Computed values

r2SCAN+SOC gives trigonal TlAs2O6 (No. 162) a undoped Seebeck coefficient (900 K) of -625 μV/K.
r2SCAN+U predicts that SrMoF7 (P21) has a mean phonon frequency (Sr) of 123 cm-1, a mean phonon frequency (Mo) of 292 cm-1 and a mean phonon frequency (F) of 311 cm-1.